Within HSE06+SOC, conduction electrons in HfOS (space group P2_13, no. 198) is found to have a thermopower at 300 K for a doping level of 1e+18 cm⁻³ of -617 uV/K, a thermopower at 300 K for a doping level of 1e+19 cm⁻³ of -420 uV/K, a thermopower at 300 K for a doping level of 1e+20 cm⁻³ of -232 uV/K and a thermopower at 300 K for a doping level of 1e+21 cm⁻³ of -87 uV/K.

Na2Sc2VO6 (space group C2/m, no. 12) was studied in HSE06, where its highest V on-site moment magnitude within atom-centered spheres equals 0.79 μ_B.

Ti6Ir5Ge (space group C2/m, no. 12) was studied in r²SCAN, where its calculated electronic band gap Eg with SOC included equals 0.00 eV.

Sr4CdTl3 (space group I4/mmm) was studied in r²SCAN, where its D(EF) with spin-orbit interaction equals 0.66 per eV per atom.

Ti4NbIr3 (space group Pmmm, no. 47) was studied in r²SCAN, where its unscreened Drude plasma frequency ħω_p equals 3.82 eV, its minimum unscreened ħω_p over polarizations equals 2.82 eV, its lowest plasmon energy equals 11.51 eV, its plasmonic figure of merit −ε′/ε″ at 633 nm equals 0.10, its absorptance averaged over the solar spectrum in the opaque limit equals 38 % and its daylight transmittance of a 10 nm film equals 16 %.

The (210) facet of MgCu2-type ZrFe2 was studied in r²SCAN, where its surface energy σ equals 2.51 J/m^2.

the P6_3/mmc Ti2InN(0001)/C2/m NbSb2(10-1) interface was studied in r²SCAN+rVV10, where its work per unit area to separate the interface into two free surfaces equals 2.72 J/m^2, its d_min (film–substrate) equals 2.55 Å and its contact potential difference equals 0.07 eV.

An interstitial Cr atom in periclase (MgO) was studied in HSE06, where its (3+/2+) triple donor level above the valence band equals 2.77 eV, its (3+/2+) triple donor level below the conduction band equals 3.77 eV, its (2+/+) double donor level above the valence band equals 3.79 eV, its (2+/+) double donor level below the conduction band equals 2.75 eV, its (+/0) donor level above the valence band equals 5.72 eV and its (+/0) donor level below the conduction band equals 0.82 eV.

BaMg4In2 (space group P4_2/mnm, no. 136) was studied in r²SCAN, where its (ρλ)_max (worst transport axis) equals 22.0 ×10⁻¹⁶ Ω m².

Within r²SCAN, CaZr2Ir2 (space group I4/mmm, no. 139) is found to have a mean atomic volume of 22.4 Å³ per atom.

Within PBEsol, Pt4Ni4Ga (space group I4/mmm, no. 139) is found to have a mean atomic volume of 12.8 Å³ per atom.

Within r²SCAN+rVV10, InGaS3 (space group Cmc21) (at 300 K) is found to have a κL along a in a single 100 nm grain of 4.6 W/(m K), a κL ∥ b (within one 100 nm grain) of 0.58 W/(m K) and a phonon thermal conductivity in the c direction inside one 100 nm grain of 3.2 W/(m K).

Cu2GaAlS4 (space group I-4) was studied in r²SCAN, where its centroid of the Cu-projected phonon DOS equals 116 cm-1, its centroid of the Ga-projected phonon DOS equals 181 cm-1, its centroid of the Al-projected phonon DOS equals 327 cm-1 and its centroid of the S-projected phonon DOS equals 284 cm-1.

Conduction electrons in Sr5Te4S (space group I4/mmm, no. 139) was studied in r²SCAN+SOC, where its thermopower at 300 K for a doping level of 1e+18 cm⁻³ equals -468 uV/K, its thermopower at 300 K for a doping level of 1e+19 cm⁻³ equals -278 uV/K, its thermopower at 300 K for a doping level of 1e+20 cm⁻³ equals -113 uV/K and its thermopower at 300 K for a doping level of 1e+21 cm⁻³ equals -29 uV/K.

AgAl6 (space group P-1, no. 2) was studied in r²SCAN, where its N(EF) equals 0.36 per eV per atom.

Within r²SCAN shifted to the HSE06 gap, Sr2NpVO6 (space group P2_1/c, no. 14) is found to have a static refractive index n(0) of 2.50, an ion-clamped dielectric constant of 6.27, an optical constant n at 589 nm of 3.54, an optical birefringence (λ → ∞) of 0.067, a Δn(589 nm) of 0.311 and an E_onset (direct absorption, α = 1/μm) of 2.00 eV.